Calculated properties

Task: estimate the DFT (PBEsol) result for In4Al2P5As (P3m1).
Answer: cell volume V 288.5 Å³ and number of formula units Z 1

Task: estimate the DFT (r2SCAN) result for Ca<sub>4</sub>GeTe<sub>5</sub> (I4/mmm).
Answer: unit-cell volume 630.4 Å³, number of atoms in the cell 20 and volume per atom 31.52 Å³